* MoCo$_{2}$Ni (Fmmm): DFT (LDA) density of states within about 0.4 eV of the Fermi level 1.177 states/eV per atom
* Ti$_{12}$AgZn$_{3}$ (P4/mmm), Ga substituting for Zn (site 1 of 2), sublattice concentration 1/6: BEEF-vdW density of states within about 0.4 eV of the Fermi level 1.330 states/eV per atom
* Hf$_{2}$TiTe$_{6}$ (P$\bar{3}$m1), neutral Te monovacancy (site 2 of 3), supercell size: 36 atoms: SCAN density of states within about 0.4 eV of the Fermi level 0.390 states/eV per atom
* YRhPtSi$_{2}$ (I$\bar{4}$m2), neutral interstitial Rh, supercell size: 25 atoms: r2SCAN+SOC density of states within about 0.4 eV of the Fermi level 0.444 states/eV per atom
* GaSn$_{2}$Sb (I$\bar{4}$2d), In substituting for Ga, sublattice concentration 1/8: rev-vdW-DF2 density of states within about 0.4 eV of the Fermi level 0.107 states/eV per atom
* La$_{2}$IrSn$_{8}$ (Cmmm), Ga substituting for Sn (site 2 of 3), sublattice concentration 1/24: DFT-r2SCAN density of states within about 0.4 eV of the Fermi level 0.377 states/eV per atom
* YPd$_{7}$ (Fm$\bar{3}$m), neutral H interstitial defect, supercell size: 32 atoms: HSE12s (remark: doubtful) density of states within about 0.4 eV of the Fermi level 0.648 states/eV per atom
* Sc$_{4}$Te$_{3}$Se (Cmmm), Imma site ordering, fraction of unlike pairs = 42%: DFT (LDA) density of states within about 0.4 eV of the Fermi level 0.653 states/eV per atom